{"compound": "ZnNiFeO(PO4)2", "space_group": "Pnma", "method": "r2SCAN+U", "distance between the nearest phosphorus and oxygen atoms [angstrom]": 1.50, "distance between the nearest iron and oxygen atoms [angstrom]": 1.88, "distance between the nearest nickel and oxygen atoms [angstrom]": 1.95, "distance between the nearest zinc and oxygen atoms [angstrom]": 2.00}
{"compound": "YSc2Ga4", "space_group": "Immm", "method": "r2SCAN meta-GGA", "closest Ga–Ga contact distance [angstrom]": 2.44, "distance between the nearest scandium and gallium atoms [angstrom]": 2.83, "distance between the nearest yttrium and gallium atoms [angstrom]": 3.11}
{"compound": "CNS2F5", "space_group": "P-1", "method": "r2SCAN+rVV10", "distance between the nearest carbon and nitrogen atoms [angstrom]": 1.22, "distance between the nearest carbon and sulfur atoms [angstrom]": 1.54, "distance between the nearest sulfur and fluorine atoms [angstrom]": 1.58}
{"compound": "SrY2Te4", "space_group": "Pnma", "method": "r2SCAN+rVV10", "distance between the nearest yttrium and tellurium atoms [angstrom]": 3.02, "distance between the nearest strontium and tellurium atoms [angstrom]": 3.41}
{"compound": "C8H10CuN8O6", "space_group": "P-1", "method": "r2SCAN+rVV10", "distance between the nearest nitrogen and hydrogen atoms [angstrom]": 1.01, "distance between the nearest carbon and hydrogen atoms [angstrom]": 1.08, "distance between the nearest oxygen and nitrogen atoms [angstrom]": 1.22, "distance between the nearest carbon and nitrogen atoms [angstrom]": 1.32, "distance between the nearest copper and nitrogen atoms [angstrom]": 1.97}
{"compound": "yttrium ruthenium boride Y3Ru8B6", "space_group": "Fmmm", "method": "r2SCAN meta-GGA", "distance between the nearest ruthenium and boron atoms [angstrom]": 2.11, "distance between the nearest yttrium and boron atoms [angstrom]": 2.97}
{"compound": "YMgPt", "space_group": "Pnma", "method": "r2SCAN meta-GGA", "distance between the nearest magnesium and platinum atoms [angstrom]": 2.76, "distance between the nearest yttrium and platinum atoms [angstrom]": 2.96}
{"compound": "lithium lead oxide Li4PbO4", "space_group": "Cmcm", "method": "r2SCAN meta-GGA", "distance between the nearest lithium and oxygen atoms [angstrom]": 1.93, "distance between the nearest lead and oxygen atoms [angstrom]": 2.08}
{"compound": "Y3Ag3In8 intermetallic", "space_group": "Immm", "method": "r2SCAN meta-GGA", "distance between the nearest silver and indium atoms [angstrom]": 2.83, "closest Ag–Ag contact distance [angstrom]": 2.86, "closest In–In contact distance [angstrom]": 2.87, "distance between the nearest yttrium and silver atoms [angstrom]": 3.23, "distance between the nearest yttrium and indium atoms [angstrom]": 3.30}
{"compound": "barium gold oxide Ba4Au2O", "space_group": "P2_1/m", "method": "r2SCAN meta-GGA", "distance between the nearest barium and oxygen atoms [angstrom]": 2.48, "distance between the nearest barium and gold atoms [angstrom]": 3.29}
{"compound": "copper magnesium vanadium oxide CuMgVO4", "space_group": "Cmcm", "method": "r2SCAN meta-GGA", "distance between the nearest vanadium and oxygen atoms [angstrom]": 1.70, "distance between the nearest copper and oxygen atoms [angstrom]": 1.93, "distance between the nearest magnesium and oxygen atoms [angstrom]": 2.09}
{"compound": "strontium lanthanum plutonium arsenide SrLa2PuAs4", "space_group": "P2/m", "method": "r2SCAN+rVV10", "distance between the nearest plutonium and arsenic atoms [angstrom]": 2.94, "distance between the nearest lanthanum and arsenic atoms [angstrom]": 3.02, "distance between the nearest strontium and arsenic atoms [angstrom]": 3.08}
{"compound": "AgMo(SO4)2", "space_group": "C2/m", "method": "r2SCAN+U", "distance between the nearest sulfur and oxygen atoms [angstrom]": 1.44, "distance between the nearest molybdenum and oxygen atoms [angstrom]": 2.10, "distance between the nearest silver and oxygen atoms [angstrom]": 2.40}
{"compound": "Na2CeVF8", "space_group": "P2/m", "method": "r2SCAN+U", "distance between the nearest vanadium and fluorine atoms [angstrom]": 1.90, "distance between the nearest sodium and fluorine atoms [angstrom]": 2.28, "distance between the nearest cerium and fluorine atoms [angstrom]": 2.31}
{"compound": "Rb2ScSi4O10F", "space_group": "I4/m", "method": "r2SCAN meta-GGA", "distance between the nearest silicon and oxygen atoms [angstrom]": 1.58, "distance between the nearest scandium and fluorine atoms [angstrom]": 2.02, "distance between the nearest rubidium and oxygen atoms [angstrom]": 2.92}
{"compound": "Sr8Pd2In", "space_group": "C2/m", "method": "r2SCAN meta-GGA", "distance between the nearest strontium and palladium atoms [angstrom]": 3.21, "distance between the nearest strontium and indium atoms [angstrom]": 3.52}
{"compound": "YMn2BC", "space_group": "Cm", "method": "r2SCAN meta-GGA", "distance between the nearest manganese and carbon atoms [angstrom]": 1.83, "distance between the nearest manganese and boron atoms [angstrom]": 2.11, "distance between the nearest yttrium and carbon atoms [angstrom]": 2.46}
{"compound": "YPd2", "space_group": "P6/mmm", "method": "r2SCAN meta-GGA", "closest Pd–Pd contact distance [angstrom]": 2.57, "distance between the nearest yttrium and palladium atoms [angstrom]": 3.11}
{"compound": "rubidium silver cobalt chloride RbAgCo2Cl6", "space_group": "C2/c", "method": "r2SCAN+U+rVV10", "distance between the nearest cobalt and chlorine atoms [angstrom]": 2.23, "distance between the nearest silver and chlorine atoms [angstrom]": 2.70, "distance between the nearest rubidium and chlorine atoms [angstrom]": 3.23}
{"compound": "HfZr2 intermetallic", "space_group": "Cmcm", "method": "r2SCAN meta-GGA", "closest Hf–Hf contact distance [angstrom]": 3.15, "distance between the nearest hafnium and zirconium atoms [angstrom]": 3.16, "closest Zr–Zr contact distance [angstrom]": 3.17}
{"compound": "strontium palladium tin silicide Sr2Pd4Sn3Si", "space_group": "P-4m2", "method": "r2SCAN meta-GGA", "distance between the nearest palladium and silicon atoms [angstrom]": 2.60, "distance between the nearest palladium and tin atoms [angstrom]": 2.60, "distance between the nearest strontium and tin atoms [angstrom]": 3.47}
{"compound": "potassium promethium actinium selenide K3Pm2AcSe6", "space_group": "C2/m", "method": "r2SCAN+rVV10", "distance between the nearest promethium and selenium atoms [angstrom]": 2.97, "distance between the nearest actinium and selenium atoms [angstrom]": 3.09, "distance between the nearest potassium and selenium atoms [angstrom]": 3.24}
{"compound": "C4H2O4N2", "space_group": "P2_1/c", "method": "r2SCAN+rVV10", "distance between the nearest hydrogen and nitrogen atoms [angstrom]": 1.03, "distance between the nearest carbon and oxygen atoms [angstrom]": 1.21}
{"compound": "calcium platinum indium germanide CaPt2InGe", "space_group": "P4/nmm", "method": "r2SCAN meta-GGA", "distance between the nearest platinum and germanium atoms [angstrom]": 2.42, "distance between the nearest platinum and indium atoms [angstrom]": 2.76, "distance between the nearest calcium and platinum atoms [angstrom]": 3.26}